Simulation summary

Task: estimate the DFT-PBEsol result for Ag2 Ga1 La2 Si1 in P3m1.
Answer: lowest optical-branch frequency at the BZ center (negative for an imaginary mode) 62.51 cm^-1

Q: What does DFT-HSE06 give for Hf2GaPb3 in P-4m2 (at 3 GPa)?
A: The lowest optical-branch frequency at the BZ center (negative for an imaginary mode) is 28.03 cm^-1.

Task: estimate the DFT-PBEsol result for As1 Ga1 In1 Sb1 in P4/nmm.
Answer: lowest optical-branch frequency at the BZ center (negative for an imaginary mode) 29.48 cm^-1

Q: What does DFT-PBEsol give for Hg1 Na1 Sb1 Se4 in I-4 (on the lattice of NaHgSbS4)?
A: The lowest optical-branch frequency at the BZ center (negative for an imaginary mode) is 27.55 cm^-1.

Q: What does rVV10+SOC give for Ge1 Si1 in P3m1?
A: The lowest optical-branch frequency at the BZ center (negative for an imaginary mode) is 57.29 cm^-1.

Q: What does DFT-r2SCAN give for InB2NSb2 in Cm?
A: The lowest optical-branch frequency at the BZ center (negative for an imaginary mode) is -48.99 cm^-1.

Task: estimate the DFT-r2SCAN result for Al2 B2 P3 Sb1 in R3m.
Answer: lowest optical-branch frequency at the BZ center (negative for an imaginary mode) 82.22 cm^-1

Task: estimate the PET-OMAD-S (machine-learned potential) result for Ge4 Si1 Sn3 in Cm (at 1.5 GPa).
Answer: lowest optical-branch frequency at the BZ center (negative for an imaginary mode) 23.04 cm^-1

Task: estimate the DFT-PBEsol result for hafnium tantalum carbide (HfTa₂C₂) in Immm.
Answer: lowest optical-branch frequency at the BZ center (negative for an imaginary mode) 122.3 cm^-1

Q: What does DFT-r2SCAN give for O7 Sc2 Si1 Sn1 in Cm?
A: The lowest optical-branch frequency at the BZ center (negative for an imaginary mode) is 89.41 cm^-1, the relative permittivity εr (electronic contribution, averaged over directions) is 3.483 and the long-wavelength index of refraction (isotropic average) is 1.866.

Q: What does DFT-r2SCAN give for Y3As2Bi in P-3m1 (+0.8% biaxial strain in the (0001) plane)?
A: The lowest optical-branch frequency at the BZ center (negative for an imaginary mode) is 82.28 cm^-1.

Q: What does DFT-PBEsol give for strontium oxide (SrO₂) in Cmcm?
A: The lowest optical-branch frequency at the BZ center (negative for an imaginary mode) is 105.1 cm^-1.

Task: estimate the DFT-r2SCAN result for barium zinc oxide (Ba₂ZnO₃) in Immm.
Answer: lowest optical-branch frequency at the BZ center (negative for an imaginary mode) -92.25 cm^-1

Task: estimate the DFT-PBEsol result for Al1 As3 Ga2 In1 Sb1 in Cm (+2% biaxial strain in the (100) plane, other dimensions held).
Answer: lowest optical-branch frequency at the BZ center (negative for an imaginary mode) 62.75 cm^-1

Task: estimate the DFT-r2SCAN result for Al1 As1 N1 Sc1 in R3m.
Answer: lowest optical-branch frequency at the BZ center (negative for an imaginary mode) 32.76 cm^-1

Task: estimate the DFT (LDA) result for tin magnesium telluride (SnMgTe₂) in P3m1.
Answer: lowest optical-branch frequency at the BZ center (negative for an imaginary mode) 20.99 cm^-1